Calculated properties

Crystal; Symmetry; Functional; Cohesive energy [eV/atom]; States at Fermi level [per eV per atom]; Unenhanced Sommerfeld coefficient [mJ/(mol K²)]; Density [g/cm³]
In₅CrY; P4/mmm; r2SCAN; 3.09; 0.37; 6.09; 7.10